compound & space group & system & functional & remark & result \\
\hline
Cd$_{3}$TeS$_{2}$ & Fdd2, No. 43 & substitutional N on the S site (N$_{\mathrm{S}}$), 8a position (0, 0, 0.64), optimal growth conditions for forming this defect & r2SCAN+rVV10 with HSE06 band edges & further charges may be stable & midgap formation energy 2.74 eV \\
2H-CrS2 & P63/mmc & +1.8% shear strain between [11-20] and [0001] & LDA & - & lowest ω$_{opt}$(Γ) (< 0 if imaginary) 23.10 cm⁻¹ \\
CdGeN$_{2}$ (cadmium germanium nitride) & Pna2$_{1}$, No. 33 & - & r2SCAN + SOC & - & thermoelectric power of the undoped crystal at 900 K -655 μV K⁻¹ \\
SrAg2SnGe & I4mm & - & r2SCAN & - & DOS at the Fermi level (SOC included) 0.30 per eV per atom \\
CoPtSnO6 & P42nm & - & r2SCAN+U & - & rigidity modulus 87.4 GPa; Young's modulus (Y) 231 GPa; Poisson's ratio 0.32; ρ$_{calc}$ 7.84 g cm⁻³; bulk modulus 216 GPa; universal elastic anisotropy (A$_{U}$) 1.9 \\
TlVBr$_{4}$ & C2/m, No. 12 & - & HSE06 & - & calculated band gap 1.95 eV \\
Y$_{2}$WCrSi$_{2}$C & Cm, No. 8 & - & r2SCAN & - & single-crystal elastic constant C46 9.0 GPa \\
NaCaLuH$_{6}$ & P$\bar{6}$, No. 174 & biaxial ε$_{∥}$ = -0.5%, (0001) plane & HSE06+BSE & doubtful & binding energy of the first direct exciton 0.491 eV; spectral position of the lowest-energy bright exciton 4.244 eV; 589 nm refractive index with excitonic contributions included 2.344 \\
CsHg$_{2}$AlSe$_{4}$ & I222, No. 23 & - & r2SCAN+rVV10 & - & principal EFG component V$_{zz}$ at the Cs site 5.20 ×10²¹ V/m²; Cs-site field-gradient asymmetry parameter 0.07; Cs quadrupolar coupling constant C$_{Q}$ (absolute value) 0.431 MHz; highest pure quadrupole resonance frequency of cesium 0.092 MHz; principal EFG component V$_{zz}$ at the Al site 0.24 ×10²¹ V/m²; Al-site field-gradient asymmetry parameter 0.78 \\
SnGe$_{3}$ & Cmcm, No. 63 & (001) slab, slab thickness 6.3 Å, H-passivated & vdW-DF3-opt1 & - & surface ionization potential 4.72 eV \\
BaCaMgSbP & Cmc21 & Ba vacancy, in the growth that favours it most & r2SCAN+rVV10 with HSE06 band edges & further charges may be stable & midgap formation energy 2.79 eV \\
V$_{5}$Sb(PO$_{4}$)$_{6}$ & P1, No. 1 & - & r2SCAN+U & - & effective density of states for holes at room temperature 6.3e+20 cm^-3; VB1–VB2 splitting in the spin channel of the VBM 0.30 eV; E$_{VBM}$ − E$_{VBM}$(opposite spin) 0.31 eV \\
K$_{4}$Pt$_{2}$Te$_{3}$Se & Cm, No. 8 & biaxial ε$_{∥}$ = +0.8%, (100) plane & r2SCAN & - & calculated band gap 1.01 eV \\
sodalite-type Li$_{4}$Ga$_{3}$Si$_{3}$O$_{12}$Cl & - & - & r2SCAN & - & frequency of the most intense Raman mode 552 cm⁻¹; area fraction of the most intense Raman line in per cent 67; scattering efficiency of the strongest Raman-active phonon 66 ×10⁻⁹ per cm per sr; total Raman scattering efficiency 98 ×10⁻⁹ per cm per sr; average electronic dielectric constant 2.52 \\
Cs4SiTe4 & P-43n & temperature: 300 & r2SCAN+rVV10 & - & r2SCAN BTE lattice thermal conductivity along c at room temperature 0.38 W m-1 K-1 \\
LaScPd$_{4}$ & Cmcm, No. 63 & - & r2SCAN & - & λ$_{dip}$ (reflectance) 700 nm; reflectance R(λ$_{dip}$) 48 % \\
AgAlO2 & P63/mmc & Eu on Ag's site & r2SCAN with HSE06 band edges & further charges may be stable & zero-phonon energy for electron capture at a centre of charge +2 1.65 eV; Franck-Condon shift d$_{FC}$ for capture of an electron by a center of charge +2 0.32 eV; mean phonon energy ħω for electron capture at q = +2 75 meV; lower limit of the Huang-Rhys parameter for electron capture at q = +2 4.2; classical energy barrier to non-radiative electron capture by the defect in charge state +2 1.39 eV; emission maximum assuming radiative electron capture by a center of charge +2 1.33 eV \\
Mn$_{5}$Rh$_{6}$Ge & Immm, No. 71 & - & r2SCAN & - & largest spin magnetic moment in an atom-centered sphere 3.95 Bohr magnetons \\
ZnInAsTe & R3m & - & Boltzmann equation in r2SCAN+rVV10 & - & ratio of coherence conductivity κ$_{c}$ to total lattice thermal conductivity κ$_{L}$ at room temperature (BTE with the r2SCAN functional) 1.00 %; lattice thermal conductivity anisotropy κ$_{max}$/κ$_{min}$ at room temperature (dispersion-corrected r2SCAN) 1.24; lattice thermal conductivity along the least conductive direction at room temperature (dispersion-corrected r2SCAN) 10.56 W m-1 K-1; mean phonon Γ/ω (r2SCAN+vdW, 300 K) 1.6 %; average κ$_{L}$ at room temperature (BTE, r2SCAN) 12.28 W m-1 K-1 \\
Ti$_{4}$CN$_{3}$ & R$\bar{3}$m, No. 166 & - & r2SCAN & metallic, and in good metals electrons carry most of the heat & Wiedemann–Franz estimate of κ$_{e}$ at room temperature 40 W m-1 K-1; B/G ratio 1.40; longitudinal sound velocity v$_{L}$ 10.3 km s⁻¹; sound velocity v$_{T}$ (shear mode) 6.23 km s⁻¹; average acoustic velocity 6.89 km s⁻¹; θ$_{Debye}$ 964 K; glass limit of κ$_{lat}$ 2.8 W m-1 K-1 \\
YVOSe$_{2}$ & C2/m, No. 12 & - & r2SCAN & - & density of states within about 0.4 eV of the Fermi energy 0.233 states/eV per atom; spin polarization near E$_{F}$ 89.62 %; largest single-site spin moment (m$_{max}$) 1.943 Bohr magnetons \\
Tl$_{2}$MnV$_{2}$Se$_{6}$ & C2/m, No. 12 & - & r2SCAN+rVV10 & - & volume 24.2 Å3/atom \\
Co2(AsO4)Cl & P21/m & at 600 K & r2SCAN+U & - & phonon thermal conductivity 2.1 W m-1 K-1; k$_{L}$ (no isotope scattering) 2.1 W m-1 K-1; lattice thermal conductivity κ$_{L}$ for 100 nm grains 1.7 W m-1 K-1; lattice thermal diffusivity (D$_{lat}$) 0.76 mm²/s; volumetric heat capacity at constant volume 2.72 MJ/(m³ K); anharmonic phonon linewidth as a percentage of phonon frequency (weighted by heat capacity) 6.0 \\
Rb$_{2}$Li$_{2}$NpTe$_{4}$ & C2/m, No. 12 & - & r2SCAN+rVV10 & - & calculated band gap 0.93 eV \\
CaMgTi$_{2}$O$_{6}$ & R3, No. 146 & substitutional Cu on the Mg site (Cu$_{\mathrm{Mg}}$), 1 out of 4 & PBEsol+DMFT & - & maximum long-time d-shell magnetic moment in the paramagnetic phase 0.913 Bohr magnetons; max. instantaneous d moment 0.969 Bohr magnetons \\
strontium fluorapatite (Sr$_{5}$(PO$_{4}$)$_{3}$F) & - & single F ↔ O site swap, charge: 0 & r2SCAN & - & total energy change on exchanging the positions of two nearby atoms 3.21 eV \\
CaMgGe & Pnma, No. 62 & substitutional B on the Ge site (B$_{\mathrm{Ge}}$) & HSE06 & - & acceptor ionization energy (-1/0) 0.00 eV; (-1/0) defect level below the bottom of the conduction band 0.29 eV \\
1T-platinum ditelluride & - & neutral vacant Te site (Va$_{\mathrm{Te}}$), μ_Te at the Te-rich limit & r2SCAN+rVV10 & - & formation enthalpy 1.84 eV \\
Sn$_{3}$GeO$_{8}$ & Immm, No. 71 & Ge antisite on the Sn site (Ge$_{\mathrm{Sn}}$), 4f position, fractional coordinates 0.25, 0.5, 0 & r2SCAN with HSE06 band edges & - & (0/+1) defect level above the top of the valence band 0.52 eV; donor ionization energy (0/+1) 2.36 eV \\
Rb$_{3}$ErY$_{2}$S$_{6}$ & C2/m, No. 12 & - & r2SCAN+rVV10 & 4f levels left out & energy above the ground-state hull 0.0 meV/atom; ρ$_{calc}$ 4.11 g cm⁻³ \\
Sc3Ag4Ge4 & Immm & - & r2SCAN & - & Re ε$_{r}$ at 633 nm wavelength 8.3; ε″(633 nm) 24 \\
Mn$_{2}$FeNi & P4mm, No. 99 & - & r2SCAN & - & maximum ρλ over the transport axes 55.1 ×10⁻¹⁶ Ω m² \\